Calculated properties

When K2Mg2Si2O7(10-10) in #162 (film 4.4 angstroms in thickness) is calculated with SOGGA (remark: doubtful: it includes the strain energy of another functional's geometry), the surface energy is 0.89 J/m².
When NiPtAl2(1 0 2) in #123 (non-spin-polarized) is calculated with r²SCAN, the surface energy is 1.40 J/m².
When Fe7Ir(2 1 1) in #229 is calculated with r²SCAN, the surface energy is 2.63 J/m².
We ran r2SCAN+rVV10 on the (131) surface of RbCu2I3 in Cmcm and found that its surface energy is 0.22 J/m².
When the (11-20) surface of MgTi5 in P-6m2 (7.3 Å film) is calculated with EAM (force field), the surface energy is 1.32 J/m².
When CaAuAs(11-20) in #187 (film 15.2 angstroms in thickness) is calculated with BEEF-vdW (remark: doubtful: it includes the strain energy of another functional's geometry), the surface energy is 0.69 J/m².
We ran r²SCAN on Lu2Mo4O15(1 0 0) in #14 and found that its surface energy is 0.44 J/m².
When cubic SnTe(1 1 1) is calculated with r2SCAN+rVV10, the surface energy is 0.39 J/m².
When LiO2(0 0 1) in #61 (film 11.0 angstroms in thickness) is calculated with vdW-DF-cx (remark: doubtful: it includes the strain energy of another functional's geometry), the surface energy is 0.45 J/m².
We ran r2SCAN+D3(BJ)-ATM on CdSnO3(11-20) in #161 (film 5.5 angstroms in thickness) (remark: doubtful: it includes the strain energy of another functional's geometry) and found that its surface energy is 1.34 J/m².
When MoCo3(1 0 0) in #59 (film 4.0 angstroms in thickness) is calculated with r2SCAN+rVV10 (remark: doubtful: it includes the strain energy of another functional's geometry), the surface energy is 2.88 J/m².
When Y5Ru2(1 0 0) in #15 is calculated with r²SCAN, the surface energy is 1.10 J/m².
We ran LDA on Hf4N5(0 0 1) in #87 and found that its surface energy is 1.54 J/m².
When NO2F(1 1 -2) in #15 is calculated with r2SCAN+rVV10, the surface energy is 0.11 J/m².
We ran r²SCAN on the (111) surface of LiPa2TaO8 in P-42m and found that its surface energy is 0.71 J/m².
When the (001) surface of Hf3ZnO in Cmcm is calculated with r2SCAN+rVV10, the surface energy is 2.30 J/m².
When the (100) surface of alpha-NbO2 in I41/a (ending in O over O and Nb) is calculated with r²SCAN, the surface energy is 1.09 J/m².
We ran r²SCAN on Y5Si3N9(1 0 0) in #64 (remark: may be polar) and found that its surface energy is 1.63 J/m².
When RbOH(0 1 0) in #36 (terminated by H over O) is calculated with r²SCAN, the surface energy is 0.12 J/m².
When CuHg2InS4(1 0 1) in #121 is calculated with r²SCAN, the surface energy is 0.34 J/m².
We ran r²SCAN on TaCrP(1 0 0) in #62 (terminated by P over Cr) and found that its surface energy is 2.37 J/m².
When ThHf2N2(01-18) in #166 is calculated with r²SCAN, the surface energy is 1.80 J/m².
When BaSnS2(1 1 0) in #14 is calculated with r²SCAN, the surface energy is 0.33 J/m².
When UPd2Al3(21-30) in #191 is calculated with r²SCAN, the surface energy is 1.66 J/m².
When SrTiO3(1 0 0) in #99 (terminated by a half-occupied layer of TiO2 over SrO) is calculated with r²SCAN, the surface energy is 1.37 J/m².
We ran r2SCAN+rVV10 on Li2ZnGeO4(0 1 0) in #7 and found that its surface energy is 1.04 J/m².
When the (010) surface of CuMgVO4 in Cmcm (ending in 2 O over Cu) is calculated with r²SCAN, the surface energy is 0.59 J/m².
When BeB2CN4(1 0 0) in #82 is calculated with r²SCAN, the surface energy is 4.94 J/m².
We ran r²SCAN on La2Mo3O12(0 1 0) in #15 (terminated by 2 O over 4 O) and found that its surface energy is 0.49 J/m².
We ran GGA-PBEsol on MnIr4(2 3 1) in #87 and found that its surface energy is 2.99 J/m².
We ran r2SCAN+rVV10 on AgZnAsO4(1 0 0) in #82 (film 7.5 angstroms in thickness) (remark: doubtful: it includes the strain energy of another functional's geometry) and found that its surface energy is 0.88 J/m².
When beta-SrBr2(1 1 0) in #225 is calculated with r²SCAN, the surface energy is 0.23 J/m².